crystal & space group & system & functional & remark & result \\
\hline
orthorhombic Ru$_4$Si$_3$(001)/hexagonal Hf(10$\bar{1}$0) & - & - & r2SCAN+rVV10 & - & W$_{sep}$ 4.41 J/m²; shortest interatomic distance across the interface 2.63 Å; contact potential difference Φ(Ru$_4$Si$_3$) − Φ(Hf) 0.69 eV \\
monoclinic AuLa$_4$O$_7$ & C2/m & - & DFT-r2SCAN & metallic, and in good metals electrons carry most of the heat & K/G 2.39; longitudinal speed of sound 4.94 km/s; sound velocity v$_T$ (shear mode) 2.56 km/s; Debye sound velocity v$_D$ 2.87 km/s; θ$_D$ 340 K; theoretical minimum κ$_L$ 0.89 W/m-K \\
triclinic C$_{16}$H$_{16}$BrNO$_2$ & P$\bar{1}$ & - & r2SCAN+rVV10 & - & electron density-of-states effective mass 4.2 m₀; effective DOS N$_c$ (T = 300 K) 2.1e+20 per cm³; energy separation to the next conduction band 0.08 eV; m$_h$ 15 m₀; density of states effective mass of holes 7.5 m₀; effective density of states at the valence band edge at 300 K 5.2e+20 per cm³ \\
high-pressure clinoenstatite (MgSiO3) & C2/c & Al on Mg's site, site 4e at 0 0.1 0.25, in the growth that favours it most & r2SCAN with HSE06 band edges & - & energy of defect formation with the Fermi level at the gap centre -0.33 eV \\
BaSiF & R-3m & - & DFT-r2SCAN & - & EFG tensor eigenvalue V$_{zz}$ for F -0.009 ×10²¹ V/m²; asymmetry parameter of the electric field gradient at F 0.00 \\
monoclinic RuCu$_3$F$_8$ & P2$_1$ & - & r2SCAN+U & - & number of electrons in occupied 3d states per Cu atom 9.4; DOS-weighted average of E − E$_F$ over occupied Cu 3d states -3.55 eV; number of electrons in occupied 4d states per Ru atom 6.0; DOS-weighted average of E − E$_F$ over occupied Ru 4d states -2.99 eV; number of electrons in occupied 2p states per F atom 5.6; DOS-weighted average of E − E$_F$ over occupied F 2p states -6.08 eV \\
HfZrAg & Immm & - & DFT-PBEsol & - & cell volume per atom 20.2 Å3/atom \\
orthorhombic FeRaO$_2$Br & Cmcm & - & r2SCAN+U & - & electron band mass 2.60 m₀ \\
KAu(N3)4 & C2/c & - & DFT-r2SCAN & - & bulk modulus K 15 GPa \\
orthorhombic Cd$_2$HgTe$_2$Se & Cmc2$_1$ & - & r2SCAN+rVV10 & - & elastic stiffness C11 63.8 GPa; elastic stiffness C12 38.6 GPa; elastic stiffness C13 31.9 GPa; elastic stiffness C22 63.5 GPa; elastic stiffness C23 32.4 GPa; elastic stiffness C33 76.0 GPa \\
monoclinic ordered Mg$_{0.2}$Zn$_{0.8}$O & P2$_1$ & - & r2SCAN+rVV10 & - & bulk modulus K 148 GPa \\
rhombohedral Ni$_9$Ti$_2$Zr & R$\bar{3}$m & conduction electrons & r2SCAN with spin–orbit coupling & The undoped crystal's own electrons and holes change the coefficient by 10 μV/K or more up to 10²¹ per cm³ at 300 K, up to 10²¹ at 600 K and up to 10²¹ at 900 K, and the second set's often at heavier doping and lower temperature too. Those values, of which some even have their sign reversed, hang on the overlap, and on giving electrons and holes the same relaxation time. HSE06 gives these bands no gap & maximum PF/τ at 300 K 1.9 ×10¹⁰ W/(m K² s); maximum PF/τ at 600 K 1.3 ×10¹⁰ W/(m K² s); maximum PF/τ at 900 K 0.00041 ×10¹⁰ W/(m K² s) \\
α-Ga$_2$O$_3$(0001) with a NbGe$_2$ overlayer & - & - & r2SCAN with HSE06 band edges & this method failed its lab check & φ$_{Bn}$ 1.06 eV; φ$_{Bp}$ 3.56 eV \\
CsCl-type HgCe & - & - & DFT-r2SCAN & - & magnetization M 0.00 μB per atom \\
hexagonal Sc$_2$LiO$_3$ & P6$_3$/mmc & - & DFT-r2SCAN & - & heat of formation -3.08 eV/atom \\
rhombohedral In$_2$Y$_2$S & R$\bar{3}$m & - & DFT-r2SCAN & - & photon-energy span of the hyperbolic band 0.00 eV; metric chroma (C*) 9; lightness L* 78; CIELAB a* 0.00; CIE b* 9; minimum principal-axis plasma energy ħω_p,min 3.34 eV \\
amorphous Ga$_{40}$O$_{60}$ & - & Zr dopant on a Ga site (Zr$_\text{Ga}$), site average, Fermi energy at the valence band maximum, relative to omega-phase Zr and alpha-phase Ga & DFT-r2SCAN & the same calculation in HSE06 failed its lab check; a learned potential made the glass; only 2 of 6 sites gave a value & defect formation enthalpy in charge state -1 0.33 eV \\
PbGe4Se5 & C2/m & - & DFT-r2SCAN & - & EFG tensor eigenvalue V$_{zz}$ for Pb -1.20 ×10²¹ V/m²; asymmetry parameter of the electric field gradient at Pb 0.89 \\
tetragonal W$_2$Hf & I4/mmm & - & DFT-r2SCAN & - & heat of formation 0.03 eV/atom \\
monoclinic ordered Ba$_{0.5}$Sr$_{1.5}$Ni & C2/m & - & r2SCAN+rVV10 & - & computed band gap E$_g$ 0.00 eV \\
ZrH2Te & R3m & - & DFT-r2SCAN & - & energy above the convex hull 0.0 meV atom⁻¹; cohesive energy per atom 3.84 eV/atom; density ρ 6.44 g/cm³; formation energy per atom including spin-orbit coupling -0.678 eV/atom \\
tetragonal Bi$_2$In & I4/mmm & - & r2SCAN+rVV10 & - & In 5s PDOS at E$_F$ (states/eV/In atom) 0.12; In 5p PDOS at E$_F$ (states/eV/In atom) 0.15; Bi 6s PDOS at E$_F$ (states/eV/Bi atom) 0.019; Bi 6p PDOS at E$_F$ (states/eV/Bi atom) 0.46 \\
Sn(SO4)2·2H2O & P21/c & - & r2SCAN+rVV10 & - & vibrational free energy at 50 K 143 meV atom⁻¹; vibrational free energy at 100 K 141 meV atom⁻¹; vibrational free energy at 200 K 134 meV atom⁻¹; vibrational free energy at 298 K 122 meV atom⁻¹; vibrational free energy at 600 K 58 meV atom⁻¹; vibrational free energy at 1000 K -71 meV atom⁻¹ \\
triclinic ScSeS & P$\bar{1}$ & conduction electrons & r2SCAN with spin–orbit coupling & The undoped crystal's own electrons and holes change the coefficient by 10 μV/K or more up to 10¹⁸ per cm³ at 900 K, and the second set's often at heavier doping and lower temperature too. Those values hang on the gap, and on giving electrons and holes the same relaxation time. r2SCAN usually makes a gap too narrow. HSE06 gives these bands a gap of 1.94 eV & Seebeck coefficient α for a doping density of 1e+18/cm³ at 300 K -634 μV K⁻¹; Seebeck coefficient α for a doping density of 1e+19/cm³ at 300 K -437 μV K⁻¹; Seebeck coefficient α for a doping density of 1e+20/cm³ at 300 K -247 μV K⁻¹; Seebeck coefficient α for a doping density of 1e+21/cm³ at 300 K -72 μV K⁻¹ \\
CsCl-type NdZn(111)/cubic CdF$_2$(111), fit 2 & - & - & r2SCAN+rVV10 & this method failed a lab check: work of separation & W$_{sep}$ 3.02 J/m² \\
La2CuS4 & P21/c & (001) surface, ending in S over Cu, from the bulk band edges & DFT-r2SCAN & - & surface ionisation energy 5.79 eV \\
cubic ordered ZnSe$_{0.875}$S$_{0.125}$ & F$\bar{4}$3m & - & the study of doping limits (r2SCAN, against HSE06's band edges) & - & depth of the n-type pinning level below the bottom of the conduction band -0.12 eV; E$_F$ − E$_V$ at the p-type doping limit -0.45 eV \\
rhombohedral Zn$_4$PbSe$_2$Te$_3$ & R3m & - & PET-MAD-S 1.6+D3(BJ) (machine-learned potential) & without LO-TO splitting & highest Γ-point phonon frequency 217 1/cm \\
triclinic Mo$_3$FeS$_4$ & P$\bar{1}$ & - & DFT-r2SCAN & - & vibrational free energy at 50 K 46 meV atom⁻¹; vibrational free energy at 100 K 44 meV atom⁻¹; vibrational free energy at 200 K 32 meV atom⁻¹; vibrational free energy at 298 K 11 meV atom⁻¹; vibrational free energy at 600 K -94 meV atom⁻¹; vibrational free energy at 1000 K -291 meV atom⁻¹ \\
orthorhombic Ti$_4$ZnN$_3$ & Cmcm & - & r2SCAN, harmonic & - & lowest zone-centre optical mode frequency calculated with r2SCAN (negative if imaginary) 89 1/cm; highest Γ-point phonon frequency without LO-TO splitting (r2SCAN) 602 1/cm; lowest phonon frequency at cell-doubling wave vectors from r2SCAN (negative values denote imaginary modes) 49 1/cm; r2SCAN most negative phonon frequency (0 if no imaginary modes) 0 1/cm; ω$_{max}$ (r2SCAN) 622 1/cm; r²SCAN mean phonon frequency 354 1/cm \\
ScMg2Rh & Cmcm & - & DFT-r2SCAN & - & resistivity × MFP, worst axis 16.7 ×10⁻¹⁶ Ω m² \\
tetragonal SnCdHgSe$_4$ & I$\bar{4}$ & - & r2SCAN+rVV10 shifted to the HSE06 gap & - & refractive index in the long-wavelength limit 2.82; high-frequency dielectric constant 7.94; refractive index n (λ = 589 nm) 3.12; static electronic birefringence 0.005; birefringence at 589 nm 0.062; direct-transition absorption onset at α = 1 × 10⁴ cm⁻¹ 1.32 eV \\